Simulation summary

DFT (r2SCAN) run on RhCu [R3̄m, No. 166], fixed PtCu cell finished: mean distance to the closest neighbouring atom = 2.640 Å, average nearest-neighbor distance at the 12-coordinate Rh site = 2.681 Å
DFT (r2SCAN) run on IrGe [P2₁/c, No. 14], fixed IrSi cell finished: mean distance to the closest neighbouring atom = 2.419 Å, average nearest-neighbor distance at the 8-coordinate Ge site = 2.554 Å
DFT (r2SCAN) run on Sc₂Pd₂Sn [P4/mbm, No. 127], (100) face, 15.0 Å thick layer finished: mean distance to the closest neighbouring atom = 2.756 Å, slab thickness between the outermost nuclei = 13.30 Å, shortest interatomic distance = 2.650 Å
DFT (r2SCAN) run on Zr₆CN₅ [P3̄1m, No. 162], fixed Nb₆CN₅ cell finished: mean distance to the closest neighbouring atom = 2.207 Å, average nearest-neighbor distance at the 6-coordinate Zr site = 2.213 Å